Calculated properties

- B2 Fe2 Tm1 in I4/mmm, No. 139: DFT (r2SCAN) Tm site magnetic moment without 4f moments -0.06 μB, Fe site magnetic moment without 4f moments 1.85 μB, B site magnetic moment without 4f moments -0.14 μB
- C15 PrFe$_2$ in Fd$\bar{3}$m, No. 227: DFT (r2SCAN) Pr site magnetic moment without 4f moments -0.48 μB, Fe site magnetic moment without 4f moments 2.67 μB
- Na$_4$Dy$_3$PuS$_8$ in R$\bar{3}$m, No. 166: DFT (r2SCAN) Pu site magnetic moment without 4f moments 4.71 μB
- HoHg$_2$ in P6/mmm, No. 191: DFT (r2SCAN) Ho site magnetic moment without 4f moments 0.11 μB